Simulation summary

When the Ca(111) (Fm-3m)/K$_{2}$PtS$_{2}$(011) (Immm) interface is calculated with r2SCAN+rVV10, the minimum atom–atom distance between film and substrate is 2.73 angstrom and the interfacial dipole is 1.31 eV.
We ran r2SCAN+rVV10 on F-43m InAs(100) on P-4m2 CdZnTe2(001) [zincblende (100)], fit 4 and found that its d$_{min}$ across the interface is 2.44 angstrom.
We ran r2SCAN+rVV10 on the ZrB$_{12}$(100) (Fm-3m)/ZrO$_{2}$(100) (Pca2$_{1}$) interface and found that its minimum atom–atom distance between film and substrate is 1.43 angstrom and its interfacial dipole is -0.08 eV.
We ran r2SCAN+rVV10 on the Rh(100) (Fm-3m)/InGaAs$_{2}$(001) (P-4m2) [zincblende (100)] interface and found that its minimum atom–atom distance between film and substrate is 2.40 angstrom and its interfacial dipole is 0.650 eV.
When the TaNi$_{2}$(001) (I4/mmm)/BAs(100) (F-43m) interface is calculated with r2SCAN+rVV10, the minimum atom–atom distance between film and substrate is 1.99 angstrom.
When the SrSnO$_{3}$(001) (Pnma)/CdTe(110) (F-43m) interface is calculated with r2SCAN+rVV10, the minimum atom–atom distance between film and substrate is 2.19 angstrom.
We ran r2SCAN+rVV10 on Pm-3m PrMg(100) on Pnma SrZrO3(101), fit 2 and found that its minimum atom–atom distance between film and substrate is 2.48 angstrom and its interfacial dipole is 0.931 eV.
We ran r2SCAN+rVV10 on Pm-3m Sc3InN(111) on P-3m1 SrMg2Bi2(0001) and found that its minimum atom–atom distance between film and substrate is 2.05 angstrom and its interfacial dipole is 1.09 eV.
When the LuMg(100) (Pm-3m)/Sr$_{3}$Ti$_{2}$O$_{7}$(001) (I4/mmm) interface is calculated with r2SCAN+rVV10, the minimum atom–atom distance between film and substrate is 2.02 angstrom and the interfacial dipole is 1.99 eV.
When the Mo$_{2}$N(001) (I4$_{1}$/amd)/Ba$_{3}$V$_{2}$O$_{8}$(0001) (R-3m) interface is calculated with r2SCAN+rVV10, the minimum atom–atom distance between film and substrate is 2.17 angstrom and the interfacial dipole is 3.22 eV.
We ran r2SCAN+rVV10 on the NiMnSb(100) (F-43m)/Ag$_{2}$SiS$_{3}$(001) (P2$_{1}$/c) interface and found that its minimum atom–atom distance between film and substrate is 2.19 angstrom and its interfacial dipole is -0.78 eV.
We ran r2SCAN+rVV10 on the Pt(100) (Fm-3m)/6H SiC(10-10) interface and found that its minimum atom–atom distance between film and substrate is 2.05 angstrom and its interfacial dipole is 0.450 eV.